First-principles data

We ran r2SCAN on H4Lu2Y (R-3m) and found that its energy of formation is -0.62 eV/atom. When InZr (P4/nmm) is calculated with MACE-MPA-0 (machine-learned potential), the energy of formation is -0.14 eV/atom. When CsF2Mn (P4/mmm) is calculated with r2SCAN+U, the energy of formation is -2.26 eV/atom. When Ba5C12CaN12O12 (R-3) is calculated with r2SCAN+rVV10, the energy of formation is -1.42 eV/atom. We ran r2SCAN+rVV10 on CaLiN4PSi (I-4) and found that its energy of formation is -1.28 eV/atom. When BrF6I2Ta (P1) is calculated with r2SCAN+D4, the energy of formation is -2.29 eV/atom. When BaO6Ta2 (Pbam) is calculated with r2SCAN, the energy of formation is -3.28 eV/atom. When Ca3Cu2NaO6 (Cm) is calculated with PBEsol, the energy of formation is -1.98 eV/atom. We ran r2SCAN+rVV10 on Cs2Se2Te (Imm2) and found that its energy of formation is -1.02 eV/atom. We ran r2SCAN+rVV10 on Al2CaSe4 (I422) and found that its energy of formation is -1.37 eV/atom. We ran PBEsol on Ca3BN4 (Pmmm) and found that its energy of formation is -0.82 eV/atom. When Al2C2Nb3W (P3m1) is calculated with r2SCAN, the energy of formation is -0.48 eV/atom.